Simulation summary

formula & space group & method & net magnetic moment μ [μB/atom] \\
\hline
As$_2$Co$_4$Zr & P4$_2$/mnm, No. 136 & DFT-r2SCAN & 0.00 \\